DFT results

1. triclinic YCuW₂O₈ (P1̄, #2): r²SCAN shifted to the HSE06 gap refractive index at long wavelengths 2.23, electronic permittivity 4.97, refractive index at 589 nm 2.38, birefringence at long wavelengths 0.297, birefringence at 589 nm 0.429, onset of direct absorption at 1 per μm 2.59 eV
2. monoclinic Tl₂CaNb₂O₇ (C2/m, #12): r²SCAN+rVV10 shifted to the HSE06 gap refractive index at long wavelengths 2.32, electronic permittivity 5.37, refractive index at 589 nm 2.41, birefringence at long wavelengths 0.150, birefringence at 589 nm 0.173, onset of direct absorption at 1 per μm 4.04 eV
3. monoclinic C₆H₇BrO₄ (P2₁, #4): r²SCAN+rVV10 shifted to the HSE06 gap refractive index at long wavelengths 1.66, electronic permittivity 2.75, refractive index at 589 nm 1.68, birefringence at long wavelengths 0.070, birefringence at 589 nm 0.071, Abbe number 43
4. tetragonal C₁₂H₁₀CdN₂O₄ (I4₁22, #98): r²SCAN+rVV10 shifted to the HSE06 gap refractive index at long wavelengths 1.73, electronic permittivity 2.99, refractive index at 589 nm 1.77, birefringence at long wavelengths 0.250, birefringence at 589 nm 0.277, Abbe number 27